r2SCAN+U predicts that MgFeF6 in P-1, no. 2 has an electron effective mass of 11.00 m_e. r2SCAN with hybrid band edges predicts that the a-Al0.9Er0.1O1.5/GaN interface (remark: a learned potential made the glass; this method failed a lab check: barrier for electrons; 4f levels left out) has an electron barrier of 2.54 eV. r²SCAN gives Hf2Al in P63/mmc, no. 194 a calculated band gap with spin-orbit coupling of 0.00 eV. r2SCAN with spin–orbit coupling gives holes in CsAlBr4 in Pnma a Seebeck coefficient at 600 K (doping 1e+18 per cm³) of 740 μV/K, a Seebeck coefficient at 600 K (doping 1e+19 per cm³) of 542 μV/K, a Seebeck coefficient at 600 K (doping 1e+20 per cm³) of 344 μV/K and a Seebeck coefficient at 600 K (doping 1e+21 per cm³) of 153 μV/K. HSE06 predicts that O-site F in AgMoO2(PO4) in P21/c, no. 14 (Wyck. 4e, frac. coords [0.04, 0.16, 0.76]) has a transition level above valence band (+1/0) of 1.77 eV and a transition level below conduction band (+1/0) of 1.58 eV. r²SCAN gives La5Ag2Au in I4/mcm, no. 140 an energy above hull of 49 meV/atom, a cohesive energy of 3.93 eV/atom, a density of 7.54 g/cm³ and a formation energy with spin-orbit coupling of -0.335 eV/atom. TPSS predicts that a BaMg2S3(010) slab in Immm, no. 71 (thickness t = 12.9 Å) (remark: doubtful: it includes the strain energy of another functional's geometry) has a surface energy of 0.42 J/m2. r²SCAN gives Ta2W2Mo in I4mm, no. 107 a volume of 16.5 Å³/atom. r²SCAN predicts that Sc2SiGeO7 in Cm, no. 8 (-2.25% biaxial strain parallel to (001), zero out-of-plane strain) (remark: without LO-TO splitting) has a highest zone-center phonon of 1128 cm-1. r²SCAN gives CaSc2SiN4 in Cmcm, no. 63 (remark: has imaginary modes) a most imaginary phonon frequency of -20 cm-1, a highest phonon frequency of 1001 cm-1 and a highest longitudinal phonon frequency at gamma of 1001 cm-1. r²SCAN predicts that Zn3Mo2O9 in P21/m, no. 11 has an electronic permittivity by r2SCAN of 3.49. r²SCAN gives TaW in P4/nmm a bulk modulus of 255 GPa. r²SCAN predicts that a skutterudite rhodium triphosphide(211) slab (outermost layer 2 Rh, subsurface P and, on the other side, outermost layer P, subsurface P, P and P) has a mean surface energy of 1.64 J/m² and a mean tensile surface stress averaged over directions of 0.3 N/m. r²SCAN predicts that TaNiRuIr in Pmmm, no. 47 has a states at the Fermi level per eV per atom of its element (Ta 5d) of 0.17, a states at the Fermi level per eV per atom of its element (Ni 3d) of 0.46, a states at the Fermi level per eV per atom of its element (Ru 4d) of 0.79 and a states at the Fermi level per eV per atom of its element (Ir 5d) of 0.59. HSE06 gives Ba2ScPaS6 in P21/c, no. 14 a calculated band gap of 2.87 eV. r²SCAN predicts that LuPtSi in Pnma, no. 62 has a mean interband ε2 from 800 to 2500 nm of 21. r²SCAN predicts that a neutral vacancy on the O sublattice in Gd4Zr3O12 in P-1, no. 2 (2i, frac. coords. 0.17 0.43 0.57, μ_O at the O-rich limit) has a unrelaxed formation energy of 6.68 eV and a change of net moment of 0.0 μB. the RPA on formation and cohesion (on r2SCAN's orbitals) predicts that dolomite-type barium titanium borate has a cohesive energy by the RPA of 6.25 eV per atom. r2SCAN+rVV10 gives Rb2KYBr6 in P21/c, no. 14 an electrons per atom (filled shells, Rb 4p) of 6.0, a band centre from the valence band top (filled shells, Rb 4p) of -8.77 eV, an electrons per atom (filled shells, K 3p) of 6.0, a band centre from the valence band top (filled shells, K 3p) of -11.49 eV, an electrons per atom (filled shells, Y 4d) of 1.7 and an electrons per atom (filled shells, Br 4p) of 5.6. r2SCAN+rVV10 gives CsLiUSe3 in Cmcm, no. 63 a largest spin moment within a sphere of 1.99 μB. r²SCAN predicts that Sc2Hf4Ga3N3 in C2/c, no. 15 has a calculated band gap with spin-orbit coupling of 0.00 eV. r²SCAN predicts that Cs2RbK3F6 in C2/m, no. 12 has an electron effective mass of 0.49 m_e. r2SCAN+rVV10 predicts that Cs2PIBr6 in Fm-3m, no. 225 has a states at Fermi level with spin-orbit coupling of 0.05 per eV per atom. r²SCAN gives MgZr3N4 in I4/mmm a density of states within about 0.2 eV of the Fermi level of 0.216 states/eV per atom. r2SCAN+rVV10 predicts that the 119Sn nuclear gamma resonance (NGR) spectrum of tin sesquiselenide in Pnma, no. 62 has a mean isomer shift against CaSnO3 or SnO2 of 2.42 mm/s. r2SCAN and r2SCAN+rVV10 predicts that zirconium triselenide in P21/m, no. 11 has a highest polar longitudinal frequency of 306 cm-1. r2SCAN with HSE06 band edges predicts that Ba-site K in tribarium diarsenate in R-3m, no. 166 (6c position, (x, y, z) = (0, 0, 0.21), growth chemical potentials minimizing the defect's E_form) (remark: further charges may be stable) has a formation energy with Fermi level at valence band top (charge +1) of 1.43 eV, a formation energy with Fermi level at valence band top (charge 0) of 1.00 eV and a formation energy with Fermi level at valence band top (charge -1) of 2.34 eV. r²SCAN predicts that ScGa in P4/mmm, no. 123 has a resistivity times mean free path along worst axis of 18.1 ×10⁻¹⁶ Ω m². PET-OMat-S (machine-learned potential) gives the (110) surface of Hf2FeCu in Fm-3m (8.9 Å film) a surface energy of 1.59 J/m2. r²SCAN gives Sc5Co4Pt in P4/mmm, no. 123 an elastic constant (C11) of 195 GPa, an elastic constant (C12) of 65.2 GPa, an elastic constant (C13) of 64.0 GPa, an elastic constant (C33) of 201 GPa, an elastic constant (C44) of 62.0 GPa and an elastic constant (C66) of 64.8 GPa. r2SCAN, from the optical spectrum predicts that MnFeCo6 in Amm2, no. 38 (wavelength: 633, thickness: 10) has a plasma energy of the free electrons of 6.66 eV. PBEsol gives LiIn2AlCl6 in Fm-3m a bulk modulus of 31 GPa.